Calculated properties

formula & symmetry & system & functional & result & experimental value \\
\hline
V5Te4 & C2/m, monoclinic & - & DFT-HSE06 & calculated smallest valence-to-conduction band separation at the same k-point 0.29 eV & - \\
C12H12N2O5 & P-1, triclinic & - & DFT-HSE06 & calculated smallest valence-to-conduction band separation at the same k-point 3.63 eV; calculated E_g (with SOC) 3.49 eV & - \\
crednerite CuMnO2 & - & - & r²SCANh & calculated smallest valence-to-conduction band separation at the same k-point 2.11 eV; crystallographic density D_x 5.46 g cm⁻³; energy above the lowest-energy combination of other phases -31 meV per atom & density 5.3 g/cm³ (crednerite) \\
GaTc3O12 & R3c, rhombohedral & - & DFT-HSE06 & calculated smallest valence-to-conduction band separation at the same k-point 4.78 eV; calculated E_g (with SOC) 4.77 eV & - \\
CoRuO4 & Pnc2, orthorhombic & - & DFT-HSE06 & calculated smallest valence-to-conduction band separation at the same k-point 0.91 eV & - \\
Sr4Bi2O & I4mm & - & DFT-HSE06 & calculated smallest valence-to-conduction band separation at the same k-point 1.60 eV; calculated E_g (with SOC) 0.88 eV & - \\
tetragonal CsAuBr3 perovskite & - & geometry optimized at the r²SCAN+rVV10 level & CAM-B3LYP & calculated smallest valence-to-conduction band separation at the same k-point 2.85 eV & band gap 1.6 eV \\
K2NaLiTe2 & Ibam, orthorhombic & - & DFT-HSE06 & calculated smallest valence-to-conduction band separation at the same k-point 3.09 eV; calculated E_g (with SOC) 2.83 eV; calculated minimum vertical band gap in the presence of SOC 2.83 eV & - \\
EuCuF6 & R-3 & - & DFT-HSE06 & calculated smallest valence-to-conduction band separation at the same k-point 3.95 eV & - \\
BaFe12O19 (BaM) & P6_3/mmc, hexagonal & - & r²SCAN0 & calculated smallest valence-to-conduction band separation at the same k-point 4.53 eV & - \\
SrY4Si3O13 & P63 & - & DFT-HSE06 & calculated smallest valence-to-conduction band separation at the same k-point 6.50 eV; calculated E_g (with SOC) 6.50 eV & - \\
Mn3(P2O7)2 & P1, triclinic & - & DFT-HSE06 & calculated smallest valence-to-conduction band separation at the same k-point 1.47 eV & - \\
Cs2SeCl6 (cesium hexachloroselenate(IV)) & Fm-3m, cubic & - & GW (G₀W₀@r²SCAN) & calculated smallest valence-to-conduction band separation at the same k-point 4.55 eV; Z(VBM) 0.77; renormalisation factor Z at the conduction-band minimum 0.80; calculated E_g (with SOC) 4.28 eV; calculated minimum vertical band gap in the presence of SOC 4.53 eV & - \\
TlBaPuCl6 & P-31c, trigonal & - & DFT-HSE06 & calculated smallest valence-to-conduction band separation at the same k-point 3.59 eV & - \\
Na3CeBr6 & C2, monoclinic & - & DFT-HSE06 & calculated smallest valence-to-conduction band separation at the same k-point 4.84 eV & - \\
C16H12CoN2O6 & P2_1/c, monoclinic & - & DFT-HSE06 & calculated smallest valence-to-conduction band separation at the same k-point 3.75 eV & - \\